DFT results

GeN2SSc4 in No. 187; r2SCAN meta-GGA; formation enthalpy -1.77 eV per atom
F6NiZr in No. 148; DFT-LDA (remark: doubtful: it includes the strain energy of another functional's geometry); formation enthalpy -3.11 eV per atom
CuO8Se2Tl in No. 148; r2SCAN meta-GGA; formation enthalpy -0.69 eV per atom
orthorhombic samarium monoaluminate; r²SCAN+rVV10; formation enthalpy -3.69 eV per atom [experimental value: formation enthalpy = -1790 kJ/mol (perovskite, 298 K)]
Ca3Sc2Si3O12 in Ia-3d; r2SCAN meta-GGA; formation enthalpy -3.46 eV per atom
La3Y5ScGa6 in F222; DFT (PBEsol); formation enthalpy -0.45 eV per atom
GdO2SeSm in No. 156; r2SCAN meta-GGA; formation enthalpy -3.35 eV per atom
dicalcium diphosphate in No. 12; HSE06 hybrid DFT (remark: doubtful: it includes the strain energy of another functional's geometry); formation enthalpy -2.94 eV per atom [experimental value: Ca2P2O7 (β, P41): formation enthalpy = -798 kcal/mol (298 K)]
GaNi2Sb in No. 187; r2SCAN meta-GGA; formation enthalpy -0.25 eV per atom
PoRb8Sb2 in No. 71; r²SCAN+rVV10; formation enthalpy -0.67 eV per atom
NiTeW in No. 156; rVV10; formation enthalpy 0.67 eV per atom
RhPd2Cu in R3m; r2SCAN meta-GGA; formation enthalpy 0.03 eV per atom
BiGaO6SrTi in No. 6; r2SCAN meta-GGA; formation enthalpy -2.52 eV per atom
TaMnIrZn in I-4m2; r2SCAN meta-GGA; formation enthalpy -0.35 eV per atom
BiInPd2Sb in No. 12; SOGGA; formation enthalpy -0.36 eV per atom
C24H28N4O14 in No. 1; r²SCAN+rVV10; formation enthalpy -0.45 eV per atom
manganese(II) metavanadate in No. 15; r²SCAN+U; formation enthalpy -2.33 eV per atom [experimental value: MnV2O6 (C2/m): formation enthalpy = -477.9 kcal/mol (298 K, calorimetry)]
pyrochlore lutetium digermanate; HSE06 hybrid DFT; formation enthalpy -2.68 eV per atom
B3O6Sc in No. 5; r²SCAN+rVV10; formation enthalpy -2.90 eV per atom
Ga20La11LuO48 in No. 22; HSE06 hybrid DFT; formation enthalpy -2.61 eV per atom
Cs2F5FeKO in No. 107; r²SCAN+U; formation enthalpy -2.63 eV per atom
B4Ir5Lu2 in No. 69; DFT (PBEsol); formation enthalpy -0.71 eV per atom
potassium sulfhydrate in No. 11; r2SCAN meta-GGA; formation enthalpy -0.91 eV per atom [experimental value: KSH (R-3m): formation enthalpy = -0.9151 eV/atom]
BrGa2I in No. 12; HSE06+D3(BJ); formation enthalpy -0.67 eV per atom